compound, symmetry, functional, gravimetric heat capacity (T = 300 K) [J g⁻¹ K⁻¹]
wurtzite InAs, "P6₃mc, #186", r2SCAN+rVV10, 0.251
chalcopyrite MgSiAs₂, "I4̄2d, #122", r2SCAN, 0.440
corundum-type In2O3, R-3c, r2SCAN, 0.363
perovskite ZnGeO₃, "Pnma, #62", r2SCAN, 0.512